Compound & Symmetry & Method & Result \\
\hline
UO$_{3}$ (uranium trioxide) & Cmcm, #63 & r²SCAN+rVV10 & cell volume 630.7 Å³; number of atoms in the cell 32 \\
LuIn3 & Pm-3m & PBE+D3 & unit cell volume 95.54 Å³; number of atoms in the cell 4 \\
Tl$_{3}$CuNb$_{2}$Se$_{12}$ (thallium copper niobium selenide) & P2$_{1}$/c, #14 & r2SCAN meta-GGA & unit-cell volume (72 atoms) 1998 Å³; volume per atom 27.75 Å³ \\
Ba$_{4}$Mg(CN$_{2}$)$_{4}$F$_{2}$ & I$\bar{4}$, #82 & HSE06 hybrid DFT & unit cell volume (Z = 2) 678.7 Å³ \\
W-Mo-Ir-Rh compound WMoIrRh & Pmmm, #47 & DFT-LDA & volume of the unit cell 57.08 Å³; number of formula units Z 1; volume per atom 14.27 Å³ \\
CaMgCu4 & F-43m & r2SCAN meta-GGA & conventional cell volume (Z = 4) 371.0 Å³ \\
MgVPO$_{6}$ & Cm, #8 & LDA+U & unit cell volume (18 atoms) 198.6 Å³ \\
SnO2 & P-3m1 & r²SCAN+rVV10 & unit cell volume 39.48 Å³; number of atoms in the cell 3 \\